Simulation summary

At the r2SCAN+rVV10 level, TlSb3F18 in P-3, #147 shows a bulk modulus B of 21 GPa.

According to HSE06, Rb2KPdO2 in Pnnm, #58 has a largest unsigned sphere-projected magnetic moment among palladium sites of 0.51 μB and a largest unsigned sphere-projected magnetic moment among oxygen sites of 0.21 μB.

At the r2SCAN+rVV10 level, BaIr4Al4 in P4/mmm shows a G of 48 GPa and an elastic modulus (E) of 113 GPa.

According to r2SCAN, Y2Rh5B2Sb in P4/mbm, #127 has a bulk resistivity times mean free path along the axis where the product is largest of 58.8 ×10⁻¹⁶ Ω m².

At the r2SCAN level, a (110) slab of La3Pd in Cmcm, #63 (3.7 Å film) shows a mean nearest-neighbour distance of 3.078 angstrom, a distance between the top and bottom atomic planes of the slab of 3.198 angstrom and a min. internuclear distance of 3.018 angstrom.

At the r2SCAN+U level, CsFeO2 in Fd-3m, #227 shows an electron density-of-states effective mass of 20 m0, a conduction band effective density of states N_c at 300 K of 2.2e+21 per cm³, an energy separation to the next conduction band of the same spin of 0.03 eV, a m_h* of 5.9 m0, a density of states effective mass of holes of 14 m0 and a 300 K effective density of valence-band states N_V of 1.4e+21 per cm³.

At the HSE06 level, stannite CuZn2InS4 in I-42m, #121 shows a calculated band gap of 2.05 eV.

According to r2SCAN with HSE06 band edges, a chlorine vacancy defect in NdOCl in P4/nmm, #129 (remark: further charges may be stable) has a zero-phonon transition energy for hole capture by the q = 0 defect of 4.67 eV, a mean phonon energy E_ph for capture of a hole by the 0 charge state of 34 meV and an emission peak energy for radiative hole capture in charge state 0 of 3.87 eV.

According to PBEsol+DMFT, the (010) surface of WVO4 in Pbcn (5.5 Å film) (remark: not the ground state) has a maximum long-time d-shell magnetic moment in the paramagnetic phase of 2.884 μB and an instantaneous d-shell moment (maximum over sites) of 2.978 μB.

According to r2SCAN+U, Rb2MnO3 in Cmcm has a √⟨u_a²⟩ of O at 298 K of 0.132 angstrom, a square root of the b-axis mean-square displacement of O at 298 K of 0.120 angstrom and a 298 K rms displacement ⟨u_c²⟩^(1/2) of oxygen atoms of 0.107 angstrom.

At the r2SCAN+rVV10 level, ZrGeTeSe3 in Cmc2_1, #36 shows a √⟨u_a²⟩ of Te at 298 K of 0.104 angstrom, a square root of the b-axis mean-square displacement of Te at 298 K of 0.121 angstrom, a 298 K rms displacement ⟨u_c²⟩^(1/2) of tellurium atoms of 0.095 angstrom, a √⟨u_a²⟩ of Se at 298 K of 0.096 angstrom, a square root of the b-axis mean-square displacement of Se at 298 K of 0.106 angstrom and a 298 K rms displacement ⟨u_c²⟩^(1/2) of selenium atoms of 0.103 angstrom.

At the r2SCAN+rVV10 level, the (01-1) surface of C14H18Cu2N2O14 in P-1 (ending in H (out of HO) over HO, 2 H, 2 H, O (out of HO) and H) shows an outward relaxation of surface H atoms relative to the slab center of -0.10 angstrom.